With r²SCAN+rVV10, we obtain for VK$_2$O$_2$S (Cmcm) a unit cell volume of 430.8 Å³ and a number of formula units Z of 4.
With r²SCAN, we obtain for Sr3Pd2Ag9 (Immm) a volume of the conventional unit cell of 616.0 Å³ and a number of formula units Z of 2.
With r²SCAN, we obtain for Mg2HfAlB8 (P6/mmm) a unit cell volume of 112.7 Å³ and a number of formula units Z of 1.
Calculations on Ga$_2$AlLi$_3$O$_6$ (C2/m) with r²SCAN yield a volume of the conventional unit cell of 204.9 Å³ and a number of formula units Z of 2.